Simulation summary

According to HSE06, the N_{O} defect in strontium zinc oxide (Sr2ZnO3) (space group Pnma) (site 4c at 0.02 0.25 0.4) has a trap level E_t − E_v (0/+1) of 0.70 eV, a trap depth E_c − E_t (0/+1) of 3.59 eV, a trap level E_t − E_v (−1/0) of 2.17 eV and a trap depth E_c − E_t (−1/0) of 2.12 eV.

At the r2SCAN with HSE06 band edges level, the O_{Sb} defect in Ca3SbBO3 (space group P63/mmc) shows a trap level E_t − E_v (0/+1) of 1.39 eV, a trap depth E_c − E_t (0/+1) of 1.51 eV, a trap level E_t − E_v (−1/0) of 2.22 eV and a trap depth E_c − E_t (−1/0) of 0.68 eV.

According to HSE06, Mg on Y's site in Y2Mo3O12 (space group Pba2) (site 4c at 0.19 0.5 0.47) has a trap level E_t − E_v (−1/+1) of 1.32 eV and a trap depth E_c − E_t (−1/+1) of 3.71 eV.

At the HSE06 level, Mg on Cu's site in BiCuOSe (space group P4/nmm) shows a trap level E_t − E_v (0/+1) of 1.13 eV and a trap depth E_c − E_t (0/+1) of 0.00 eV.

According to r2SCAN with HSE06 band edges, the V_{Ge} defect in Ca3Ge2P4 (space group P21/c) (site 4e at 0.21 0.63 0.03) has a trap level E_t − E_v (0/+2) of 0.58 eV and a trap depth E_c − E_t (0/+2) of 0.79 eV.

At the PBE0 level, the (Mg_{Hf} + La_{Zr}) complex in hafnium zirconium oxide (HfZrO4) (space group Pc) (an ordered alloy) (remark: the host may rearrange around La_Zr–Mg_Hf(+2); the host may rearrange around La_Zr–Mg_Hf(+1)) shows a trap level E_t − E_v (+1/+2) of 0.83 eV.

According to HSE06, interstitial As in Al2AsP (space group P-4m2) (remark: further charges may be stable) has a trap level E_t − E_v (+1/+3) of 0.21 eV and a trap depth E_c − E_t (+1/+3) of 1.71 eV.

According to r2SCAN, the (Zr_{Al} + Mg_{Al}) complex in wurtzite AlN (space group P63mc) has a trap level E_t − E_v (0/+1) of -0.14 eV and a trap level E_t − E_v (−1/0) of 4.53 eV.